First-principles data

compound & symmetry & case & theory & remark & result \\
\hline
Na5Nd4Si4O16F & I-4 & Cl on O's site, site 8g at 0.11 0.38 0.03 & r2SCAN with HSE06 band edges & - & zero-phonon line for hole capture in charge state -1 4.91 eV; d_FC (hole capture, initial charge state -1) 1.54 eV; average phonon energy for hole capture in charge state -1 69 meV; lower limit on the Huang–Rhys factor for hole capture by a center of charge -1 22.5; classical NMP hole-capture barrier (initial charge state -1) 1.85 eV; E_em (radiative h⁺ capture, initial charge -1) 3.37 eV \\
TiSn₃O₈ & Immm & Al_Ti center & DD-RSH-CAM & further charges may be stable & no-phonon line energy for electron trapping by the defect in charge state 0 3.28 eV; structural relaxation energy after a defect of charge 0 captures an electron 1.46 eV; average phonon energy for electron capture in charge state 0 53 meV; lower bound on the Huang–Rhys factor S for electron capture in charge state 0 27.3; classical CC-diagram barrier to nonradiative electron trapping by a defect of charge 0 0.57 eV; vertical emission energy for radiative electron capture by the 0 state 1.82 eV \\
BaAl4O7 & Pnma & N on O's site, site 8d at 0.19 0.53 0.15 & r2SCAN with HSE06 band edges & - & no-phonon line energy for electron trapping by the defect in charge state 0 3.59 eV; structural relaxation energy after a defect of charge 0 captures an electron 1.65 eV; average phonon energy for electron capture in charge state 0 68 meV; vertical emission energy for radiative electron capture by the 0 state 1.94 eV; full width at half maximum of the emission band at 300 K for electron capture at charge 0 0.85 eV \\
Mg3BN3 & P4/mmm & N vacancy, site 1c at 0.5 0.5 0 & r2SCAN with HSE06 band edges & further charges may be stable & zero-phonon line for hole capture in charge state +1 0.87 eV; d_FC (hole capture, initial charge state +1) 0.62 eV; average phonon energy for hole capture in charge state +1 55 meV; lower limit on the Huang–Rhys factor for hole capture by a center of charge +1 11.1; classical NMP hole-capture barrier (initial charge state +1) 0.03 eV \\
rubidium cadmium trichloride & Pnma & Li_Cd center & r2SCAN+rVV10 with HSE06 band edges & - & no-phonon line energy for electron trapping by the defect in charge state 0 4.09 eV; structural relaxation energy after a defect of charge 0 captures an electron 1.79 eV; average phonon energy for electron capture in charge state 0 29 meV; lower bound on the Huang–Rhys factor S for electron capture in charge state 0 61.7; classical CC-diagram barrier to nonradiative electron trapping by a defect of charge 0 0.73 eV; vertical emission energy for radiative electron capture by the 0 state 2.30 eV \\
clinopyroxene MgGeO3 & C2/c & Ge vacancy & r2SCAN with HSE06 band edges & further charges may be stable & zero-phonon line for hole capture in charge state -1 2.63 eV; d_FC (hole capture, initial charge state -1) 1.59 eV; average phonon energy for hole capture in charge state -1 43 meV; lower limit on the Huang–Rhys factor for hole capture by a center of charge -1 37.3; classical NMP hole-capture barrier (initial charge state -1) 0.17 eV; E_em (radiative h⁺ capture, initial charge -1) 1.03 eV \\
beta-GaAlO₃ & - & Oᵢ center & r2SCAN with HSE06 band edges & - & zero-phonon line for hole capture in charge state -2 3.07 eV; d_FC (hole capture, initial charge state -2) 1.68 eV; E_em (radiative h⁺ capture, initial charge -2) 1.39 eV; full width at half maximum of the emission band at 300 K for hole capture at charge -2 0.74 eV \\
In₂MoO₆ & P4₂/mnm & Sn_In center & r2SCAN with HSE06 band edges & further charges may be stable; Its formation energy is below zero at every Fermi level, so either the crystal takes up this defect in bulk, or a competing phase that would limit it isn't listed & zero-phonon line for hole capture in charge state 0 1.98 eV; d_FC (hole capture, initial charge state 0) 0.59 eV; average phonon energy for hole capture in charge state 0 74 meV; lower limit on the Huang–Rhys factor for hole capture by a center of charge 0 8.0; classical NMP hole-capture barrier (initial charge state 0) 0.81 eV; E_em (radiative h⁺ capture, initial charge 0) 1.39 eV \\
ordered LiTa₀.₁₂₅Nb₀.₈₇₅O₃ & R3 & Ta_Nb center, 9b position, fractional coordinates 0.0, 0.5, 0.28 & r2SCAN with HSE06 band edges & further charges may be stable; Its formation energy is below zero at every Fermi level, so either the crystal takes up this defect in bulk, or a competing phase that would limit it isn't listed & no-phonon line energy for electron trapping by the defect in charge state +4 4.00 eV; structural relaxation energy after a defect of charge +4 captures an electron 3.02 eV; average phonon energy for electron capture in charge state +4 26 meV; lower bound on the Huang–Rhys factor S for electron capture in charge state +4 114.4; classical CC-diagram barrier to nonradiative electron trapping by a defect of charge +4 0.08 eV; vertical emission energy for radiative electron capture by the +4 state 0.98 eV \\
CuMg₂AlSe₄ & I-42m & Mg_Al center & r2SCAN with HSE06 band edges & further charges may be stable & no-phonon line energy for electron trapping by the defect in charge state 0 2.09 eV; structural relaxation energy after a defect of charge 0 captures an electron 0.14 eV; vertical emission energy for radiative electron capture by the 0 state 1.95 eV; full width at half maximum of the emission band at 300 K for electron capture at charge 0 0.20 eV \\
ordered BaSe₀.₅S₀.₅ & R-3m & V_S center & r2SCAN+rVV10 with HSE06 band edges & further charges may be stable & zero-phonon line for hole capture in charge state +1 1.53 eV; d_FC (hole capture, initial charge state +1) 0.57 eV; average phonon energy for hole capture in charge state +1 16 meV; lower limit on the Huang–Rhys factor for hole capture by a center of charge +1 34.8; classical NMP hole-capture barrier (initial charge state +1) 0.41 eV; E_em (radiative h⁺ capture, initial charge +1) 0.96 eV \\
marcasite-type ruthenium ditelluride & - & V_Te center & r2SCAN with HSE06 band edges & further charges may be stable & zero-phonon line for hole capture in charge state -2 0.67 eV; d_FC (hole capture, initial charge state -2) 0.06 eV; E_em (radiative h⁺ capture, initial charge -2) 0.61 eV; full width at half maximum of the emission band at 300 K for hole capture at charge -2 0.13 eV \\
CaBi₆V₄O₂₀ & P-1 & Hᵢ center & r2SCAN with HSE06 band edges & - & zero-phonon line for hole capture in charge state 0 2.90 eV; d_FC (hole capture, initial charge state 0) 1.08 eV; average phonon energy for hole capture in charge state 0 73 meV; classical NMP hole-capture barrier (initial charge state 0) 0.76 eV; E_em (radiative h⁺ capture, initial charge 0) 1.82 eV; full width at half maximum of the emission band at 300 K for hole capture at charge 0 0.70 eV \\
CaMgB₁₄ & Imma & V_Mg center & r2SCAN with HSE06 band edges & - & no-phonon line energy for electron trapping by the defect in charge state 0 0.96 eV; structural relaxation energy after a defect of charge 0 captures an electron 0.38 eV; average phonon energy for electron capture in charge state 0 66 meV; lower bound on the Huang–Rhys factor S for electron capture in charge state 0 5.8; classical CC-diagram barrier to nonradiative electron trapping by a defect of charge 0 0.22 eV; vertical emission energy for radiative electron capture by the 0 state 0.58 eV \\
magnesium orthovanadate & R-3m & Al_Mg center & r2SCAN with HSE06 band edges & further charges may be stable & zero-phonon line for hole capture in charge state 0 4.00 eV; d_FC (hole capture, initial charge state 0) 0.33 eV; E_em (radiative h⁺ capture, initial charge 0) 3.66 eV; full width at half maximum of the emission band at 300 K for hole capture at charge 0 0.31 eV \\
lithium metatantalate & Pnma & F_O center, 4c lattice site at (0.39, 0.25, 0.69) in reduced coordinates & r2SCAN with HSE06 band edges & further charges may be stable & zero-phonon line for hole capture in charge state 0 4.02 eV \\
Y₃BiO₇ & P-1 & V_Bi center, 1b position, fractional coordinates 0, 0, 0.5 & r2SCAN with HSE06 band edges & - & zero-phonon line for hole capture in charge state -2 1.67 eV; d_FC (hole capture, initial charge state -2) 0.70 eV; classical NMP hole-capture barrier (initial charge state -2) 0.33 eV; E_em (radiative h⁺ capture, initial charge -2) 0.96 eV \\
defect chalcopyrite ZnGa2S4 & I-4 & Cr on Zn's site & r2SCAN with HSE06 band edges & - & no-phonon line energy for electron trapping by the defect in charge state +1 2.25 eV; structural relaxation energy after a defect of charge +1 captures an electron 0.40 eV; average phonon energy for electron capture in charge state +1 36 meV; lower bound on the Huang–Rhys factor S for electron capture in charge state +1 11.0; classical CC-diagram barrier to nonradiative electron trapping by a defect of charge +1 2.15 eV; vertical emission energy for radiative electron capture by the +1 state 1.85 eV \\
SrMg₂S₃ & P-3m1 & V_S center, 1b position, fractional coordinates 0, 0, 0.5 & r2SCAN with HSE06 band edges & further charges may be stable & zero-phonon line for hole capture in charge state +1 2.36 eV; d_FC (hole capture, initial charge state +1) 0.75 eV; average phonon energy for hole capture in charge state +1 36 meV; lower limit on the Huang–Rhys factor for hole capture by a center of charge +1 21.0; classical NMP hole-capture barrier (initial charge state +1) 0.86 eV; E_em (radiative h⁺ capture, initial charge +1) 1.61 eV \\
AgCuCdSiSe₄ & I-4 & Cr_Cu center & r2SCAN with HSE06 band edges & further charges may be stable & zero-phonon line for hole capture in charge state 0 0.95 eV; d_FC (hole capture, initial charge state 0) 0.13 eV; E_em (radiative h⁺ capture, initial charge 0) 0.82 eV; full width at half maximum of the emission band at 300 K for hole capture at charge 0 0.19 eV \\
C11H16Cl3N5Pd & P-1 & O on Cl's site, site 2i at 0.05 0.89 0.79 & r2SCAN+rVV10 with HSE06 band edges & - & zero-phonon line for hole capture in charge state -1 2.26 eV; d_FC (hole capture, initial charge state -1) 0.29 eV; average phonon energy for hole capture in charge state -1 107 meV; E_em (radiative h⁺ capture, initial charge -1) 1.97 eV; full width at half maximum of the emission band at 300 K for hole capture at charge -1 0.42 eV \\
Rb₄Mg₃H₁₀ & Cmce & Cu_Mg center, site (0, 0.12, 0.84), multiplicity 8, Wyckoff letter f & r2SCAN with HSE06 band edges & further charges may be stable & zero-phonon line for hole capture in charge state 0 2.35 eV; d_FC (hole capture, initial charge state 0) 1.58 eV; average phonon energy for hole capture in charge state 0 97 meV; classical NMP hole-capture barrier (initial charge state 0) 0.10 eV \\
K₃(SeO₄)F & I4/mcm & V_O center & r2SCAN with HSE06 band edges & further charges may be stable & no-phonon line energy for electron trapping by the defect in charge state +1 4.88 eV; structural relaxation energy after a defect of charge +1 captures an electron 1.26 eV; average phonon energy for electron capture in charge state +1 56 meV; lower bound on the Huang–Rhys factor S for electron capture in charge state +1 22.5; classical CC-diagram barrier to nonradiative electron trapping by a defect of charge +1 2.59 eV; vertical emission energy for radiative electron capture by the +1 state 3.62 eV \\
Li₄InAsO₆ & C2 & In_As center & r2SCAN with HSE06 band edges & - & no-phonon line energy for electron trapping by the defect in charge state -1 3.29 eV; structural relaxation energy after a defect of charge -1 captures an electron 1.32 eV; average phonon energy for electron capture in charge state -1 60 meV; lower bound on the Huang–Rhys factor S for electron capture in charge state -1 22.1; classical CC-diagram barrier to nonradiative electron trapping by a defect of charge -1 0.74 eV; vertical emission energy for radiative electron capture by the -1 state 1.97 eV \\
Cu₂ZnSnSeS₃ & P1 & V_Sn center & r2SCAN with HSE06 band edges & further charges may be stable & zero-phonon line for hole capture in charge state 0 0.65 eV; d_FC (hole capture, initial charge state 0) 0.17 eV; average phonon energy for hole capture in charge state 0 17 meV; lower limit on the Huang–Rhys factor for hole capture by a center of charge 0 10.0; classical NMP hole-capture barrier (initial charge state 0) 0.34 eV; E_em (radiative h⁺ capture, initial charge 0) 0.48 eV \\
anti-Ruddlesden–Popper Ca₄Bi₂O & - & V_O center & r2SCAN+rVV10 with HSE06 band edges & further charges may be stable & zero-phonon line for hole capture in charge state 0 0.79 eV; d_FC (hole capture, initial charge state 0) 0.25 eV; average phonon energy for hole capture in charge state 0 30 meV; lower limit on the Huang–Rhys factor for hole capture by a center of charge 0 8.3; classical NMP hole-capture barrier (initial charge state 0) 0.29 eV; E_em (radiative h⁺ capture, initial charge 0) 0.54 eV \\
Cu2MgSnS4 & I-42m & Sb on Sn's site & r2SCAN with HSE06 band edges & - & zero-phonon line for hole capture in charge state 0 0.79 eV; d_FC (hole capture, initial charge state 0) 0.17 eV; average phonon energy for hole capture in charge state 0 32 meV; lower limit on the Huang–Rhys factor for hole capture by a center of charge 0 5.1; classical NMP hole-capture barrier (initial charge state 0) 0.58 eV; E_em (radiative h⁺ capture, initial charge 0) 0.62 eV \\
β-lithium boronitride & - & S_N center, Wyckoff position 4e at (0.49, 0.2, 0.13) & r2SCAN with HSE06 band edges & - & zero-phonon line for hole capture in charge state 0 3.18 eV; d_FC (hole capture, initial charge state 0) 1.62 eV; average phonon energy for hole capture in charge state 0 73 meV; lower limit on the Huang–Rhys factor for hole capture by a center of charge 0 22.3; classical NMP hole-capture barrier (initial charge state 0) 0.37 eV; E_em (radiative h⁺ capture, initial charge 0) 1.56 eV \\
ZnSnP₁₄ & Pnma & C_P center, crystallographic site 8d, x/a = 0.02, y/b = 0.58, z/c = 0.85 & r2SCAN with HSE06 band edges & - & no-phonon line energy for electron trapping by the defect in charge state 0 1.44 eV; structural relaxation energy after a defect of charge 0 captures an electron 0.26 eV; average phonon energy for electron capture in charge state 0 48 meV; lower bound on the Huang–Rhys factor S for electron capture in charge state 0 5.4; classical CC-diagram barrier to nonradiative electron trapping by a defect of charge 0 1.35 eV; vertical emission energy for radiative electron capture by the 0 state 1.18 eV \\
La2NBr2F & Ibam & F vacancy & r2SCAN with HSE06 band edges & - & zero-phonon line for hole capture in charge state 0 2.31 eV; d_FC (hole capture, initial charge state 0) 0.69 eV; average phonon energy for hole capture in charge state 0 35 meV; lower limit on the Huang–Rhys factor for hole capture by a center of charge 0 19.5; classical NMP hole-capture barrier (initial charge state 0) 0.95 eV; E_em (radiative h⁺ capture, initial charge 0) 1.62 eV \\
AgCuZnSiTe₄ & I-4 & P_Si center & r2SCAN+rVV10 with HSE06 band edges & - & no-phonon line energy for electron trapping by the defect in charge state +1 0.65 eV; structural relaxation energy after a defect of charge +1 captures an electron 0.15 eV; average phonon energy for electron capture in charge state +1 17 meV; lower bound on the Huang–Rhys factor S for electron capture in charge state +1 8.6; classical CC-diagram barrier to nonradiative electron trapping by a defect of charge +1 0.43 eV; vertical emission energy for radiative electron capture by the +1 state 0.50 eV \\
Mg₄Nb₂O₉ & P-3c1 & Li_Mg center, crystallographic site 4d, x/a = 1/3, y/b = 2/3, z/c = 0.02 & r2SCAN with HSE06 band edges & further charges may be stable & no-phonon line energy for electron trapping by the defect in charge state 0 4.12 eV; structural relaxation energy after a defect of charge 0 captures an electron 1.43 eV; average phonon energy for electron capture in charge state 0 57 meV; lower bound on the Huang–Rhys factor S for electron capture in charge state 0 25.1; classical CC-diagram barrier to nonradiative electron trapping by a defect of charge 0 1.26 eV; vertical emission energy for radiative electron capture by the 0 state 2.68 eV \\